Simulation summary

CaPd$_4$P$_2$ (P4$_2$/mnm, no. 136) was studied in DFT (PBEsol), where its cell volume (Z = 2) equals 219.2 Å³ and its volume per atom equals 15.66 Å³.

Within r2SCAN meta-GGA, Zn(NH$_2$)F (I4mm, no. 107) is found to have a cell volume (40 atoms) of 465.6 Å³.

LiMn$_2$Cr$_3$O$_8$ (R3m, no. 160) was studied in r2SCAN+U, where its cell volume (hexagonal axes) equals 436.0 Å³ and its number of atoms in the cell equals 42.

Li$_3$WO$_4$(OH) (P1, no. 1) was studied in r2SCAN meta-GGA, where its cell volume equals 188.8 Å³ and its number of atoms in the cell equals 20.

Within PET-OMat-S (machine-learned potential), Sc$_4$CoZnAlGa (R3m, no. 160) is found to have a cell volume (hexagonal axes, 24 atoms) of 437.4 Å³.

Nd$_3$FeGaSe$_7$ (P6$_3$, no. 173) was studied in DFT (PBE), where its cell volume (Z = 2) equals 602.4 Å³.

ordered PbSe$_{0.8}$Te$_{0.2}$ (Immm, no. 71) was studied in DFT (PBEsol), where its cell volume equals 588.2 Å³ and its number of atoms in the cell equals 20.

MgZn$_3$O$_4$ (Pc, no. 7) was studied in r2SCAN meta-GGA, where its cell volume equals 189.6 Å³ and its number of formula units Z equals 2.

FePt$_2$Zn (P4/mmm, no. 123) was studied in HISS, where its cell volume (Z = 1) equals 57.49 Å³ and its volume per atom equals 14.37 Å³.

CaMg$_2$Au$_2$ (I4/mmm, no. 139) was studied in r2SCAN meta-GGA, where its cell volume (Z = 2) equals 222.3 Å³.

Bi$_5$Fe$_2$O$_{12}$ (C2/m, no. 12) was studied in r2SCAN+U, where its cell volume (Z = 2) equals 517.6 Å³ and its volume per atom equals 13.62 Å³.

Within DFT (PBEsol), PdNi$_3$ (P4/mmm, no. 123) is found to have a cell volume of 46.06 Å³ and a number of atoms in the cell of 4.

Within SevenNet-0 (machine-learned potential), Zr$_3$Co$_2$Cu (P4/mmm, no. 123) is found to have a cell volume (Z = 1) of 99.59 Å³.

Within DFT (PBE), TcIrSn$_4$ (P4/mmm, no. 123) is found to have a cell volume (Z = 1) of 134.4 Å³.

Within DFT (PBEsol), Sr$_3$NiAu (C2/m, no. 12) is found to have a cell volume (Z = 4) of 653.4 Å³ and a volume per atom of 32.67 Å³.

Within DFT-LDA, Ca$_2$RhAgN (P4/mmm, no. 123) is found to have a cell volume (Z = 1) of 89.38 Å³.